{"formula": "B2TeF6", "sg": "P4_1", "xc": "r2SCAN+rVV10", "ρ [g/cm^3]": 2.86, "energy of cohesion [eV per atom]": 4.90}
{"formula": "MnGa2Te3S", "sg": "P1", "case": "at T = 300 K", "xc": "r2SCAN+rVV10", "intragrain lattice thermal conductivity along a for a grain size of 100 nm [W/mK]": 2.4, "lattice thermal conductivity κL of an individual 100 nm crystallite along the b axis [W/mK]": 2.4, "phonon thermal conductivity in the c direction inside one 100 nm grain [W/mK]": 2.9}
{"formula": "Nb14WIn", "sg": "P4/mmm", "xc": "DFT-r2SCAN", "DOS at EF [per eV per atom]": 1.12}
{"formula": "Nb3Cr2Ru", "sg": "P4/mmm", "xc": "DFT-r2SCAN", "formation energy from the elements [eV per atom]": -0.05}
{"formula": "NdRh2Ge2", "sg": "I4/mmm", "xc": "DFT-r2SCAN", "neodymium 5d occupation number per atom": 2.1, "centroid of the occupied Nd 5d PDOS (EF = 0) [eV]": -2.77, "rhodium 4d occupation number per atom": 8.3, "centroid of the occupied Rh 4d PDOS (EF = 0) [eV]": -3.09, "germanium 4s occupation number per atom": 1.3, "centroid of the occupied Ge 4s PDOS (EF = 0) [eV]": -9.55}
{"formula": "MoNi2", "sg": "Cmcm", "xc": "DFT-r2SCAN", "atomic volume [Å3/atom]": 12.0}
{"formula": "K3ErV2O8", "sg": "P-3m1", "xc": "DFT-r2SCAN", "modulus of rigidity (G) [GPa]": 27.8, "modulus of elasticity in tension [GPa]": 70.5, "Poisson's ratio": 0.27, "ρ [g/cm^3]": 3.79, "bulk modulus −V(∂P/∂V) [GPa]": 49.4, "AU": 1.9}
{"formula": "HfPd8Sn2", "sg": "C2/m", "xc": "DFT-r2SCAN", "reflectivity at 450 nm [%]": 52, "reflectivity at 550 nm [%]": 53, "reflectivity at 633 nm [%]": 53, "reflectivity at 650 nm [%]": 53}
{"formula": "Ti2Pt3Zn", "sg": "C2/m", "xc": "DFT-r2SCAN", "principal EFG component Vzz at the Zn site [×10²¹ V/m²]": 0.39, "absolute value of the nuclear quadrupole coupling constant of zinc [MHz]": 1.16, "highest-frequency Zn NQR line [MHz]": 0.346}
{"formula": "SnIr2Te6", "sg": "C2/m", "xc": "r2SCAN+rVV10", "average interband dielectric loss factor ε″ over the 800–2500 nm band": 19}
{"formula": "Rb2NaYCl6", "sg": "P21/c", "xc": "r2SCAN+rVV10", "CBM effective mass [m₀]": 5.00}
{"formula": "Ba3Si2As4", "sg": "C2/c", "xc": "r2SCAN+rVV10", "energy above the convex hull [meV/atom]": 0.0, "energy of cohesion [eV per atom]": 4.17, "ρ [g/cm^3]": 4.69}